{"compound": "TiNi2Pt", "space_group": "Cmcm", "method": "DFT (r2SCAN)", "unscreened Drude plasma energy [eV]": 2.22, "smallest eigenvalue of the unscreened plasma frequency tensor [eV]": 1.89, "lowest bulk plasmon energy [eV]": 12.01, "solar absorptance αs (opaque) [%]": 37, "daylight transmittance of a 10 nm film [%]": 10, "hyperbolic bandwidth [eV]": 0.00}
{"compound": "YRu4B4", "space_group": "No. 142", "method": "DFT (r2SCAN)", "unscreened Drude plasma energy [eV]": 2.20, "smallest eigenvalue of the unscreened plasma frequency tensor [eV]": 1.83, "lowest bulk plasmon energy [eV]": 22.70, "solar absorptance αs (opaque) [%]": 44, "daylight transmittance of a 10 nm film [%]": 17, "hyperbolic bandwidth [eV]": 0.00}
{"compound": "Sc4HfGa5", "space_group": "No. 123", "method": "DFT (r2SCAN)", "unscreened Drude plasma energy [eV]": 4.29, "smallest eigenvalue of the unscreened plasma frequency tensor [eV]": 3.29, "lowest bulk plasmon energy [eV]": 14.58, "solar absorptance αs (opaque) [%]": 45, "daylight transmittance of a 10 nm film [%]": 24, "hyperbolic bandwidth [eV]": 0.00}
{"compound": "Ti2Co2Sn", "space_group": "No. 166", "method": "DFT (r2SCAN)", "unscreened Drude plasma energy [eV]": 3.44, "smallest eigenvalue of the unscreened plasma frequency tensor [eV]": 3.28, "lowest bulk plasmon energy [eV]": 16.38, "solar absorptance αs (opaque) [%]": 47, "daylight transmittance of a 10 nm film [%]": 18, "hyperbolic bandwidth [eV]": 0.00}
{"compound": "Sc4GeSiC2", "space_group": "No. 187", "method": "DFT (r2SCAN)", "unscreened Drude plasma energy [eV]": 4.90, "smallest eigenvalue of the unscreened plasma frequency tensor [eV]": 0.91, "lowest bulk plasmon energy [eV]": 13.43, "plasmonic FOM (−Re ε/Im ε) at 633 nm": 0.15, "solar absorptance αs (opaque) [%]": 46, "daylight transmittance of a 10 nm film [%]": 32}
{"compound": "La2Cu3Zn5", "space_group": "No. 115", "method": "DFT (r2SCAN)", "unscreened Drude plasma energy [eV]": 4.18, "smallest eigenvalue of the unscreened plasma frequency tensor [eV]": 3.23, "lowest bulk plasmon energy [eV]": 12.30, "plasmonic FOM (−Re ε/Im ε) at 633 nm": 0.75, "solar absorptance αs (opaque) [%]": 31, "daylight transmittance of a 10 nm film [%]": 31}
{"compound": "Ca2Pd3GeSi4", "space_group": "No. 115", "method": "DFT (r2SCAN)", "unscreened Drude plasma energy [eV]": 4.59, "smallest eigenvalue of the unscreened plasma frequency tensor [eV]": 2.91, "lowest bulk plasmon energy [eV]": 15.64, "plasmonic FOM (−Re ε/Im ε) at 633 nm": 0.25, "solar absorptance αs (opaque) [%]": 39, "daylight transmittance of a 10 nm film [%]": 31}
{"compound": "Sc2NbCu", "space_group": "P4/mmm", "method": "DFT (r2SCAN)", "unscreened Drude plasma energy [eV]": 4.16, "smallest eigenvalue of the unscreened plasma frequency tensor [eV]": 3.74, "lowest bulk plasmon energy [eV]": 15.16, "plasmonic FOM (−Re ε/Im ε) at 633 nm": 0.18, "solar absorptance αs (opaque) [%]": 37, "daylight transmittance of a 10 nm film [%]": 26}
{"compound": "La8Ga2Ge", "space_group": "C2/m", "method": "DFT (r2SCAN)", "unscreened Drude plasma energy [eV]": 2.15, "smallest eigenvalue of the unscreened plasma frequency tensor [eV]": 2.02, "lowest bulk plasmon energy [eV]": 11.77, "plasmonic FOM (−Re ε/Im ε) at 633 nm": 0.26, "solar absorptance αs (opaque) [%]": 36, "daylight transmittance of a 10 nm film [%]": 19}
{"compound": "MgGa2P2", "space_group": "No. 194", "method": "DFT (r2SCAN)", "unscreened Drude plasma energy [eV]": 1.55, "smallest eigenvalue of the unscreened plasma frequency tensor [eV]": 1.32, "lowest bulk plasmon energy [eV]": 0.54, "interband absorption onset energy [eV]": 1.83, "width of the transparent region above the plasmon frequency [eV]": 1.29, "solar absorptance αs (opaque) [%]": 66}
{"compound": "AgAu4Zn5", "space_group": "No. 123", "method": "DFT (r2SCAN)", "unscreened Drude plasma energy [eV]": 8.83, "smallest eigenvalue of the unscreened plasma frequency tensor [eV]": 8.53, "lowest bulk plasmon energy [eV]": 11.48, "plasmonic FOM (−Re ε/Im ε) at 633 nm": 1.2, "solar absorptance αs (opaque) [%]": 18, "daylight transmittance of a 10 nm film [%]": 31}
{"compound": "BaSr2Au2", "space_group": "No. 127", "method": "DFT (r2SCAN)", "unscreened Drude plasma energy [eV]": 2.11, "lowest bulk plasmon energy [eV]": 7.98, "plasmonic FOM (−Re ε/Im ε) at 633 nm": 0.79, "solar absorptance αs (opaque) [%]": 40, "daylight transmittance of a 10 nm film [%]": 49, "hyperbolic bandwidth [eV]": 0.00}
{"compound": "DyPt2Si2", "space_group": "No. 129", "method": "DFT (r2SCAN)", "unscreened Drude plasma energy [eV]": 5.09, "smallest eigenvalue of the unscreened plasma frequency tensor [eV]": 4.04, "lowest bulk plasmon energy [eV]": 18.74, "plasmonic FOM (−Re ε/Im ε) at 633 nm": 0.22, "solar absorptance αs (opaque) [%]": 44, "daylight transmittance of a 10 nm film [%]": 40}
{"compound": "Mg3Ni2", "space_group": "No. 148", "method": "DFT (r2SCAN)", "unscreened Drude plasma energy [eV]": 3.97, "smallest eigenvalue of the unscreened plasma frequency tensor [eV]": 3.75, "lowest bulk plasmon energy [eV]": 11.82, "plasmonic FOM (−Re ε/Im ε) at 633 nm": 0.40, "solar absorptance αs (opaque) [%]": 34, "daylight transmittance of a 10 nm film [%]": 26}
{"compound": "Mo2Al8Si", "space_group": "No. 12", "method": "DFT (r2SCAN)", "unscreened Drude plasma energy [eV]": 3.06, "smallest eigenvalue of the unscreened plasma frequency tensor [eV]": 2.63, "lowest bulk plasmon energy [eV]": 17.97, "solar absorptance αs (opaque) [%]": 48, "daylight transmittance of a 10 nm film [%]": 18, "hyperbolic bandwidth [eV]": 0.00}
{"compound": "Pd2MnSi", "space_group": "Cmcm", "method": "DFT (r2SCAN)", "unscreened Drude plasma energy [eV]": 4.66, "smallest eigenvalue of the unscreened plasma frequency tensor [eV]": 3.91, "lowest bulk plasmon energy [eV]": 16.58, "solar absorptance αs (opaque) [%]": 44, "daylight transmittance of a 10 nm film [%]": 27, "hyperbolic bandwidth [eV]": 0.00}
{"compound": "Ag2VSe4", "space_group": "No. 111", "method": "r2SCAN+rVV10", "unscreened Drude plasma energy [eV]": 2.20, "smallest eigenvalue of the unscreened plasma frequency tensor [eV]": 2.08, "lowest bulk plasmon energy [eV]": 12.66, "solar absorptance αs (opaque) [%]": 72, "daylight transmittance of a 10 nm film [%]": 55, "hyperbolic bandwidth [eV]": 0.00}
{"compound": "Ca2Ir3Al9", "space_group": "No. 63", "method": "DFT (r2SCAN)", "unscreened Drude plasma energy [eV]": 3.38, "smallest eigenvalue of the unscreened plasma frequency tensor [eV]": 2.45, "lowest bulk plasmon energy [eV]": 2.00, "width of the transparent region above the plasmon frequency [eV]": 0.00, "solar absorptance αs (opaque) [%]": 49, "daylight transmittance of a 10 nm film [%]": 45}
{"compound": "SrPt2Bi2", "space_group": "No. 129", "method": "r2SCAN+rVV10", "unscreened Drude plasma energy [eV]": 3.95, "smallest eigenvalue of the unscreened plasma frequency tensor [eV]": 2.30, "lowest bulk plasmon energy [eV]": 11.86, "plasmonic FOM (−Re ε/Im ε) at 633 nm": 0.18, "solar absorptance αs (opaque) [%]": 43, "daylight transmittance of a 10 nm film [%]": 35}
{"compound": "ScPt5", "space_group": "No. 65", "method": "DFT (r2SCAN)", "unscreened Drude plasma energy [eV]": 4.78, "smallest eigenvalue of the unscreened plasma frequency tensor [eV]": 3.99, "plasmonic FOM (−Re ε/Im ε) at 633 nm": 0.08, "solar absorptance αs (opaque) [%]": 35, "daylight transmittance of a 10 nm film [%]": 17, "hyperbolic bandwidth [eV]": 0.00}
{"compound": "Hf3Rh2Si3", "space_group": "No. 63", "method": "DFT (r2SCAN)", "unscreened Drude plasma energy [eV]": 3.19, "smallest eigenvalue of the unscreened plasma frequency tensor [eV]": 3.08, "lowest bulk plasmon energy [eV]": 19.80, "solar absorptance αs (opaque) [%]": 49, "daylight transmittance of a 10 nm film [%]": 27, "hyperbolic bandwidth [eV]": 0.00}
{"compound": "GdIn", "space_group": "No. 123", "method": "DFT (r2SCAN)", "unscreened Drude plasma energy [eV]": 3.84, "smallest eigenvalue of the unscreened plasma frequency tensor [eV]": 2.54, "lowest bulk plasmon energy [eV]": 12.37, "solar absorptance αs (opaque) [%]": 45, "daylight transmittance of a 10 nm film [%]": 23, "hyperbolic bandwidth [eV]": 0.00}
{"compound": "CaMgSi2", "space_group": "No. 62", "method": "DFT (r2SCAN)", "unscreened Drude plasma energy [eV]": 2.19, "lowest bulk plasmon energy [eV]": 14.05, "solar absorptance αs (opaque) [%]": 53, "daylight transmittance of a 10 nm film [%]": 32, "hyperbolic bandwidth [eV]": 0.00, "average interband ε₂ between 800 and 2500 nm": 23}
{"compound": "Ca2Rh3P3", "space_group": "No. 59", "method": "DFT (r2SCAN)", "unscreened Drude plasma energy [eV]": 2.96, "smallest eigenvalue of the unscreened plasma frequency tensor [eV]": 2.71, "lowest bulk plasmon energy [eV]": 16.68, "solar absorptance αs (opaque) [%]": 48, "daylight transmittance of a 10 nm film [%]": 30, "hyperbolic bandwidth [eV]": 0.00}
{"compound": "Sr2In3Bi2", "space_group": "No. 12", "method": "r2SCAN+rVV10", "unscreened Drude plasma energy [eV]": 3.86, "smallest eigenvalue of the unscreened plasma frequency tensor [eV]": 2.32, "lowest bulk plasmon energy [eV]": 11.04, "plasmonic FOM (−Re ε/Im ε) at 633 nm": 0.15, "solar absorptance αs (opaque) [%]": 42, "daylight transmittance of a 10 nm film [%]": 26}
{"compound": "Ni2Ta9S6", "space_group": "No. 189", "method": "DFT (r2SCAN)", "unscreened Drude plasma energy [eV]": 1.41, "smallest eigenvalue of the unscreened plasma frequency tensor [eV]": 0.76, "lowest bulk plasmon energy [eV]": 21.38, "solar absorptance αs (opaque) [%]": 50, "daylight transmittance of a 10 nm film [%]": 29, "hyperbolic bandwidth [eV]": 0.00}
{"compound": "Mg2Pt2Ga3", "space_group": "No. 12", "method": "DFT (r2SCAN)", "unscreened Drude plasma energy [eV]": 5.63, "smallest eigenvalue of the unscreened plasma frequency tensor [eV]": 3.97, "lowest bulk plasmon energy [eV]": 16.25, "plasmonic FOM (−Re ε/Im ε) at 633 nm": 0.19, "solar absorptance αs (opaque) [%]": 38, "daylight transmittance of a 10 nm film [%]": 25}
{"compound": "TbPdIn", "space_group": "P-62m", "method": "DFT (r2SCAN)", "unscreened Drude plasma energy [eV]": 3.76, "smallest eigenvalue of the unscreened plasma frequency tensor [eV]": 2.96, "solar absorptance αs (opaque) [%]": 45, "daylight transmittance of a 10 nm film [%]": 26, "average interband ε₂ between 800 and 2500 nm": 27}
{"compound": "VRh4Pt4", "space_group": "No. 139", "method": "DFT (r2SCAN)", "unscreened Drude plasma energy [eV]": 5.51, "smallest eigenvalue of the unscreened plasma frequency tensor [eV]": 5.37, "plasmonic FOM (−Re ε/Im ε) at 633 nm": 0.82, "solar absorptance αs (opaque) [%]": 22, "daylight transmittance of a 10 nm film [%]": 10, "hyperbolic bandwidth [eV]": 0.00}
{"compound": "PdPt8B5", "space_group": "No. 12", "method": "DFT (r2SCAN)", "unscreened Drude plasma energy [eV]": 3.78, "smallest eigenvalue of the unscreened plasma frequency tensor [eV]": 3.38, "lowest bulk plasmon energy [eV]": 22.53, "solar absorptance αs (opaque) [%]": 44, "daylight transmittance of a 10 nm film [%]": 28, "hyperbolic bandwidth [eV]": 0.00}
{"compound": "Y6Mg5Au", "space_group": "No. 65", "method": "DFT (r2SCAN)", "unscreened Drude plasma energy [eV]": 2.78, "smallest eigenvalue of the unscreened plasma frequency tensor [eV]": 2.43, "lowest bulk plasmon energy [eV]": 11.56, "plasmonic FOM (−Re ε/Im ε) at 633 nm": 0.21, "solar absorptance αs (opaque) [%]": 44, "daylight transmittance of a 10 nm film [%]": 30}
{"compound": "Ba2Pd6InSn", "space_group": "No. 12", "method": "DFT (r2SCAN)", "unscreened Drude plasma energy [eV]": 3.04, "smallest eigenvalue of the unscreened plasma frequency tensor [eV]": 2.54, "lowest bulk plasmon energy [eV]": 8.67, "solar absorptance αs (opaque) [%]": 46, "daylight transmittance of a 10 nm film [%]": 25, "hyperbolic bandwidth [eV]": 0.00}